When hexagonal Ti2InN(0001)/cubic tantalum nitride (100), coincidence cell 2 is calculated with r2SCAN+rVV10, the ideal work of separation (W_sep) is 3.81 J/m2, the shortest nearest-neighbor distance across the interface is 2.07 Å and the work function difference (film minus the substrate) is 1.79 eV.
We ran r2SCAN+rVV10 on tetragonal lanthanum oxyfluoride (001)/cubic strontium titanate (100) and found that its ideal work of separation (W_sep) is 2.00 J/m2, its shortest nearest-neighbor distance across the interface is 1.96 Å and its interfacial dipole shift is 0.160 eV.
When the TaSe2Cl2 bilayer is calculated with r2SCAN+rVV10 (remark: this method failed a lab check: work of separation), the work of adhesion (W_ad) is 0.231 J/m2.
When layered perovskite Ca3Ti2O7(100)/cubic germanium(100) is calculated with r2SCAN+rVV10, the ideal work of separation (W_sep) is 1.03 J/m2, the shortest nearest-neighbor distance across the interface is 1.90 Å and the interfacial dipole shift is -2.81 eV.
We ran r2SCAN+rVV10 on CsCl-type PrMg(111)/hexagonal ruthenium(0001) and found that its ideal work of separation (W_sep) is 3.09 J/m2, its shortest nearest-neighbor distance across the interface is 2.50 Å and its work function difference (film minus the substrate) is -2.72 eV.
We ran r2SCAN+rVV10 on cubic TiRu(100)/anti-K2NiF4-type Ca4Bi2O(001) (remark: this method failed a lab check: work of separation) and found that its ideal work of separation (W_sep) is 1.77 J/m2.
When monoclinic Cu6Sn5(100)/3C-Ag(110) is calculated with r2SCAN+rVV10, the ideal work of separation (W_sep) is 1.86 J/m2, the shortest nearest-neighbor distance across the interface is 2.62 Å and the work function difference (film minus the substrate) is 0.27 eV.
We ran r2SCAN+rVV10 on hexagonal cadmium selenide (10-10)/t-HfO2(101), coincidence cell 3 and found that its ideal work of separation (W_sep) is 0.510 J/m2, its shortest nearest-neighbor distance across the interface is 2.23 Å and its interfacial dipole shift is 0.358 eV.
When body-centered cubic tungsten(110)/orthorhombic osmium diphosphide (001) is calculated with r2SCAN+rVV10 (remark: this method failed a lab check: work of separation), the ideal work of separation (W_sep) is 4.74 J/m2.
We ran r2SCAN+rVV10 on monoclinic titanium trisulfide (001)/silicon carbide (110) [F-43m] and found that its ideal work of separation (W_sep) is 0.95 J/m2, its shortest nearest-neighbor distance across the interface is 1.83 Å and its interfacial dipole shift is 0.15 eV.
When Fm-3m LiBr(100) on I41/amd TiO2(112) is calculated with r2SCAN+rVV10, the ideal work of separation (W_sep) is 0.682 J/m2, the shortest nearest-neighbor distance across the interface is 1.92 Å and the interfacial dipole shift is -0.609 eV.
We ran r2SCAN+rVV10 on the Zr-terminated orthorhombic perovskite-type calcium zirconate (010)/titanium aluminide (101) interface (remark: this method failed a lab check: a work of adhesion's change between two substrates) and found that its separation work is 1.72 J/m2, its work of adhesion (capped at twice the metal surface energy) is 1.72 J/m2 and its angle of contact is 99.3 degrees.
We ran r2SCAN+rVV10 on body-centered cubic tantalum(110)/trigonal lanthanum oxysulfide (0001), coincidence cell 2 (remark: this method failed a lab check: work of separation) and found that its ideal work of separation (W_sep) is 1.85 J/m2.
We ran r2SCAN+rVV10 on tetragonal yttrium tetraboride (001)/cubic Mo3Ge(100) and found that its ideal work of separation (W_sep) is 4.57 J/m2, its shortest nearest-neighbor distance across the interface is 2.27 Å and its work function difference (film minus the substrate) is 0.581 eV.
When Pm-3m NbO(100) on Fm-3m NiSi2(110) is calculated with r2SCAN+rVV10, the ideal work of separation (W_sep) is 3.22 J/m2, the shortest nearest-neighbor distance across the interface is 2.49 Å and the work function difference (film minus the substrate) is -1.74 eV.
We ran r2SCAN+rVV10 on cubic calcium(111)/hexagonal niobium diselenide (0001) and found that its ideal work of separation (W_sep) is 2.35 J/m2, its shortest nearest-neighbor distance across the interface is 2.80 Å and its work function difference (film minus the substrate) is -2.66 eV.